Simulation summary

LaSeF (space group P63/mmc); DFT (PBEsol); average volume per atom: 20.4 Å³/atom
La2PdSn3 (space group Pmm2); DFT (r2SCAN); Fermi-level density of states g(E_F) in the presence of SOC: 0.34 per eV per atom
cubic La₁₂InSi₆ (space group Im3̄); DFT (r2SCAN); volume-normalised absorption cross-section of a small spherical particle in water over 400–700 nm: 19 μm²/μm³; volume-normalised absorption cross-section of a small spherical particle in water over 700–1350 nm: 4.7 μm²/μm³
monoclinic Rb₃PrBi₂Se₆ (space group C2/m); r2SCAN+rVV10; heat of formation: -1.28 eV per atom
tetragonal SrTiC (space group P4/nmm); DFT (r2SCAN); heat of formation: -0.62 eV per atom
trigonal Ba₈Ti₃Nb₄O₂₄ (space group P3m1); r2SCANh; average volume per atom: 14.0 Å³/atom
rhombohedral RaGa₂Br₆ (space group R3); PET-MAD-S 1.6+D3(BJ) (machine-learned potential); heat of formation: -1.53 eV per atom
L12 TiRh₃; hybrid DFT (HSE06); minimum optical phonon frequency ω_min at the Γ point (imaginary modes negative): 171.8 cm-1
rhombohedral NaBa₃NbO₆ (space group R3̄c), T = 600 K; DFT (r2SCAN); cubic-to-harmonic force ratio in percent at classical thermal displacements: 25; four-phonon scattering as a percentage of all scattering of heat-carrying phonons: 12; percent of lattice heat conduction due to interband phonon tunneling: 26
a-Nb₀.₆Ti₀.₄O₂.₃/4H-SiC interface; DFT (r2SCAN) (remark: a learned potential made the glass); volumetric mass density of the gate dielectric: 3.504 g/cm^3; high-frequency dielectric constant of the insulator: 4.117
orthorhombic HfTiRu (space group Imma); DFT (r2SCAN); ρ × λ (worst axis): 18.5 ×10⁻¹⁶ Ω m²
P2TeSe6 (space group R3); r2SCAN+rVV10; basal-plane hole effective mass: 1.5 m₀; m_h* (∥ c): 2.2 m₀